Computed values

Within r²SCAN, Co₂NiPd₆ (No. 69) (remark: metallic, and in good metals electrons carry most of the heat) is found to have a ratio of bulk modulus to shear modulus of 2.57, a longitudinal sound velocity v_L of 4.91 km s⁻¹, a transverse sound velocity of 2.49 km s⁻¹, a Debye-averaged speed of sound of 2.79 km s⁻¹, a Θ_D of 346 K and a minimum lattice thermal conductivity of 0.96 W/m·K. Y₄HfIr₅ (No. 123) was studied in r²SCAN (remark: metallic, and in good metals electrons carry most of the heat), where its ratio of bulk modulus to shear modulus equals 2.81, its longitudinal sound velocity v_L equals 4.18 km s⁻¹, its transverse sound velocity equals 2.05 km s⁻¹, its Debye-averaged speed of sound equals 2.31 km s⁻¹, its Θ_D equals 255 K and its minimum lattice thermal conductivity equals 0.64 W/m·K. CaLa2F8 (C2/m) was studied in r²SCAN, where its ratio of bulk modulus to shear modulus equals 2.19, its longitudinal sound velocity v_L equals 5.17 km s⁻¹, its transverse sound velocity equals 2.76 km s⁻¹, its Debye-averaged speed of sound equals 3.08 km s⁻¹, its Θ_D equals 386 K and its minimum lattice thermal conductivity equals 1.1 W/m·K. BiRhF₆ (No. 148) was studied in r²SCAN, where its ratio of bulk modulus to shear modulus equals 1.52, its longitudinal sound velocity v_L equals 2.85 km s⁻¹, its transverse sound velocity equals 1.69 km s⁻¹, its Debye-averaged speed of sound equals 1.87 km s⁻¹, its Θ_D equals 227 K and its minimum lattice thermal conductivity equals 0.58 W/m·K. V₃Ru₂Ga₂ (No. 166) was studied in r²SCAN (remark: metallic, and in good metals electrons carry most of the heat), where its ratio of bulk modulus to shear modulus equals 1.89, its longitudinal sound velocity v_L equals 6.19 km s⁻¹, its transverse sound velocity equals 3.45 km s⁻¹, its Debye-averaged speed of sound equals 3.84 km s⁻¹, its Θ_D equals 480 K and its minimum lattice thermal conductivity equals 1.3 W/m·K. GeTe₂O₆ (No. 15) was studied in r²SCAN, where its ratio of bulk modulus to shear modulus equals 1.30, its longitudinal sound velocity v_L equals 2.70 km s⁻¹, its transverse sound velocity equals 1.66 km s⁻¹, its Debye-averaged speed of sound equals 1.83 km s⁻¹, its Θ_D equals 198 K and its minimum lattice thermal conductivity equals 0.44 W/m·K. ZrRu₄Ga₃ (No. 166) was studied in r²SCAN (remark: metallic, and in good metals electrons carry most of the heat), where its ratio of bulk modulus to shear modulus equals 2.34, its longitudinal sound velocity v_L equals 5.77 km s⁻¹, its transverse sound velocity equals 3.01 km s⁻¹, its Debye-averaged speed of sound equals 3.37 km s⁻¹, its Θ_D equals 412 K and its minimum lattice thermal conductivity equals 1.1 W/m·K. Mn₃Cr₂Nb(PO₄)₆ (No. 1) was studied in r2SCAN+U, where its ratio of bulk modulus to shear modulus equals 2.54, its longitudinal sound velocity v_L equals 7.22 km s⁻¹, its transverse sound velocity equals 3.67 km s⁻¹, its Debye-averaged speed of sound equals 4.12 km s⁻¹, its Θ_D equals 533 K and its minimum lattice thermal conductivity equals 1.5 W/m·K. Sr₃ZnPdO₆ (No. 167) was studied in r²SCAN, where its ratio of bulk modulus to shear modulus equals 2.00, its longitudinal sound velocity v_L equals 5.81 km s⁻¹, its transverse sound velocity equals 3.19 km s⁻¹, its Debye-averaged speed of sound equals 3.55 km s⁻¹, its Θ_D equals 445 K and its minimum lattice thermal conductivity equals 1.2 W/m·K. Sn₂SbTe (No. 141) was studied in r2SCAN+rVV10 (remark: metallic, and in good metals electrons carry most of the heat), where its ratio of bulk modulus to shear modulus equals 1.92, its longitudinal sound velocity v_L equals 3.64 km s⁻¹, its transverse sound velocity equals 2.02 km s⁻¹, its Debye-averaged speed of sound equals 2.25 km s⁻¹, its Θ_D equals 216 K and its minimum lattice thermal conductivity equals 0.45 W/m·K. Within r²SCAN, YNi₃ZnB (No. 191) (remark: metallic, and in good metals electrons carry most of the heat) is found to have a ratio of bulk modulus to shear modulus of 2.11, a longitudinal sound velocity v_L of 5.81 km s⁻¹, a transverse sound velocity of 3.13 km s⁻¹, a Debye-averaged speed of sound of 3.50 km s⁻¹, a Θ_D of 446 K and a minimum lattice thermal conductivity of 1.2 W/m·K. Within r²SCAN, Ba₂ZnN₂ (No. 139) is found to have a ratio of bulk modulus to shear modulus of 2.35, a longitudinal sound velocity v_L of 4.10 km s⁻¹, a transverse sound velocity of 2.14 km s⁻¹, a Debye-averaged speed of sound of 2.39 km s⁻¹, a Θ_D of 252 K and a minimum lattice thermal conductivity of 0.58 W/m·K.